Calculated properties

| compound | symmetry | theory | remark | net spin moment [μB/atom] |
|---|---|---|---|---|
| ZrCu2Be3 | Cmmm | r²SCAN | - | 0.00 |
| tetragonal PON | I-4m2 | r²SCAN | - | 0.00 |
| monoclinic magnesium beryllium aluminum boride MgBeAlB13 | C2/m | r²SCAN | - | 0.00 |
| Li2V8Au3H7 | I4mm | PBEsol | - | 0.00 |
| tetragonal indium thorium oxide In2ThO4 | P4/mmm | r²SCAN | - | 0.00 |
| trigonal cesium copper antimonide Cs2CuSb | P3121 | HSEsol | - | 0.00 |
| BaSn2I6 | P-31m | r2SCAN+rVV10 | - | 0.00 |
| trigonal Zr3N2Se2I2 | P-3m1 | r2SCAN+rVV10 | - | 0.00 |
| hexagonal rubidium protactinium selenide RbPaSe3 | P63/mmc | r2SCAN+rVV10 | - | 0.00 |
| monoclinic praseodymium scandium rhodium oxide Pr4Sc3Rh5O18 | P21/c | r²SCAN | 4f moments left out | 0.00 |
| CNSeI | P21 | r2SCAN+D4 | - | 0.00 |
| cubic vanadium tungsten silicide VWSi | F-43m | r²SCAN | - | 0.38 |
| tetragonal Nb-Co compound Nb2Co | I4/mcm | r²SCAN | - | 0.00 |
| monoclinic potassium mercury tin fluoride K3Hg6Sn4F23 | C2/m | r²SCAN | - | 0.00 |
| rhombohedral ScO(OH) | R3m | r2SCAN+rVV10 | - | 0.00 |
| hexagonal Hg-Pb compound Hg2Pb | P6222 | r²SCAN | - | 0.00 |